Calculated properties

Task: estimate the r2SCAN+rVV10 result for Pr2Co2I in P63/mmc (remark: metallic, and in good metals electrons carry most of the heat).
Answer: bulk/shear modulus ratio 2.06, longitudinal wave velocity 3.72 km s⁻¹, S-wave velocity VS 2.02 km s⁻¹, vm 2.25 km s⁻¹, T_Debye 229 K and minimum lattice thermal conductivity κ_min 0.50 W/(m·K)

Task: estimate the r²SCAN result for trigonal As4 Ca3 Co2 Cu2 in P-3m1.
Answer: Ca 3d contribution to N(EF) in states per eV per Ca atom 0.21, Co 3d contribution to N(EF) in states per eV per Co atom 0.69, Cu 3d contribution to N(EF) in states per eV per Cu atom 0.099, As 4s contribution to N(EF) in states per eV per As atom 0.010 and As 4p contribution to N(EF) in states per eV per As atom 0.26

Task: estimate the r²SCAN result for the (110) orthorhombic Cu2 O2 Tl1 surface in Imma (remark: may be polar).
Answer: specific surface energy 0.6 J/m^2

Q: What does HSE06 + spin-orbit coupling give for CB electrons in tetragonal O4 Sn1 Ti1 in I-4m2?
A: The Seebeck coefficient S at T = 300 K and doping concentration 1e+18 cm⁻³ is -602 uV/K, the Seebeck coefficient S at T = 300 K and doping concentration 1e+19 cm⁻³ is -403 uV/K, the Seebeck coefficient S at T = 300 K and doping concentration 1e+20 cm⁻³ is -205 uV/K and the Seebeck coefficient S at T = 300 K and doping concentration 1e+21 cm⁻³ is -41 uV/K.

Task: estimate the r2SCAN + spin-orbit coupling result for valence-band holes in orthorhombic ZnSeO₄ (zinc selenate) in Cmcm.
Answer: Seebeck coefficient S at T = 600 K and doping concentration 1e+18 cm⁻³ 742 uV/K, Seebeck coefficient S at T = 600 K and doping concentration 1e+19 cm⁻³ 544 uV/K, Seebeck coefficient S at T = 600 K and doping concentration 1e+20 cm⁻³ 347 uV/K and Seebeck coefficient S at T = 600 K and doping concentration 1e+21 cm⁻³ 165 uV/K

Q: What does r2SCAN+U give for BaSr7MnTi7O24 in R3m?
A: The dNN(Mn–O) is 1.92 Å, the dNN(Ti–O) is 1.94 Å, the dNN(Sr–O) is 2.70 Å and the dNN(Ba–O) is 2.79 Å.

Task: estimate the r²SCAN result for La3Mg2Pt3In in Amm2.
Answer: La 5d contribution to N(EF) in states per eV per La atom 0.93, La 4f contribution to N(EF) in states per eV per La atom 0.13, Pt 5d contribution to N(EF) in states per eV per Pt atom 0.17, In 5s contribution to N(EF) in states per eV per In atom 0.050 and In 5p contribution to N(EF) in states per eV per In atom 0.93

Q: What does r2SCAN+U give for monoclinic Li2 Mn1 Na2 O4 in C2/m?
A: The Nv at 300 K is 1.8e+20 cm⁻³, the valence-band separation Ev1 − Ev2 within the VBM spin channel is 0.30 eV and the ΔE to VB top of opposite spin is 0.19 eV.

Task: estimate the r²SCAN result for cubic Ge2 In6 O9 Pt1 in Fm-3m.
Answer: conduction-band density-of-states effective mass 0.28 m₀, effective density of states for electrons at T = 300 K 3.7e+18 cm⁻³, energy separation between the two lowest conduction bands 1.46 eV, hole mass 2.7 m₀, hole density-of-states effective mass 15 m₀ and Nv at 300 K 1.5e+21 cm⁻³

Task: estimate the r²SCAN result for the (111) cubic Ca1 Cu3 O4 surface in Pm-3n (outermost layer Ca, subsurface Cu₃O₄, from the bulk band edges).
Answer: CBM depth below vacuum 3.3 eV

Q: What does HSE06 give for the (120) orthorhombic copper cadmium germanium sulfide surface (outermost layer Ge, subsurface CuS, from the bulk band edges)?
A: The CBM depth below vacuum is 4.2 eV.

Q: What does r²SCAN give for 10H-silicon carbide in P3m1 (remark: signs depend on the cell's orientation)?
A: The electro-optical coefficient r51 is 0.28 pm/V, the electro-optical coefficient r13 is 0.27 pm/V and the electro-optical coefficient r22 is 0.00 pm/V.

Q: What does r2SCAN+rVV10 give for orthorhombic Ga2 O1 Se2 in Cmc2₁?
A: The shear modulus μ is 23 GPa and the Young's modulus of elasticity is 53 GPa.

Task: estimate the r2SCAN+rVV10 result for C13H16BF2NO3 in P1.
Answer: conduction-band density-of-states effective mass 9.1 m₀, effective density of states for electrons at T = 300 K 6.9e+20 cm⁻³, energy separation between the two lowest conduction bands 0.17 eV, hole mass 9.4 m₀, hole density-of-states effective mass 9.7 m₀ and Nv at 300 K 7.5e+20 cm⁻³

Q: What does r2SCAN+rVV10 shifted to the HSE06 gap give for C8H8N2O2S4Zn in P-1?
A: The principal refractive index at 589 nm (32° from a) is 1.89, the real part of the refractive index at 589 nm with the electric field 14° off the b axis is 1.90 and the 589 nm refractive index for polarization 39° off the c-axis is 2.15.

Q: What does PBEsol give for tetragonal As2 Cu1 Sc3 Te2 in P-4m2?
A: The softest optical mode frequency at q = 0 (negative if unstable) is 24.07 1/cm.

Q: What does r²SCAN give for MoFe2GaN in P4/mmm?
A: The per-atom electron population of the occupied Ga(4p) states is 2.4, the occupied Ga 4p band center relative to the Fermi level is -3.67 eV, the per-atom electron population of the occupied N(2p) states is 4.2 and the occupied N 2p band center relative to the Fermi level is -7.01 eV.

Q: What does r2SCAN+rVV10 give for the TiRu(110)/BaZrO₃(100) interface, fit 3?
A: The shortest nearest-neighbour distance across the interface is 2.00 Å and the interfacial dipole is 1.65 eV.

Q: What does r2SCAN+rVV10 with HSE06 band edges give for the Ag₄SiO₄(111)/Bi₁₂GeO₂₀(110) interface?
A: The valence band lineup (film measured from the substrate) is 0.80 eV.

Task: estimate the HSE06 result for N on O's site next to Y on Ge's site in alpha-quartz GeO2 in P3121 (remark: N_O–Y_Ge can rearrange into a lower defect; the host may rearrange around N_O–Y_Ge(+2); the host may rearrange around N_O(+2); Y_Ge can rearrange into a lower defect).
Answer: binding energy Eb for N_O•• + Y_Ge× → (N_O–Y_Ge)•• (> 0 is attractive) 3.47 eV

Q: What does r2SCAN+rVV10 give for the (10-10) hexagonal Co1 Ge1 W1 surface in P-62m (20.7 Å film)?
A: The calculated bandgap is 0.0 eV.

Task: estimate the LC-ωPBE result for inverse spinel magnesium indium sulfide in Imma (on the r2SCAN structure).
Answer: calculated bandgap 6.8 eV

Task: estimate the r²SCAN result for CsH3As4O12 in P1.
Answer: ΔE_hull 0.0 meV/atom, atomisation energy per atom 3.99 eV atom⁻¹ and density ρ 3.88 g/cm^3

Task: estimate the r2SCAN+rVV10 result for triclinic C₂₂H₁₈F₄I₂N₂S₂ in P-1.
Answer: hole effective mass at 10° from [10−1] 2.0 m₀, hole effective mass at 19° from [101] 3.4 m₀ and hole mass 2° off the (010) normal 31 m₀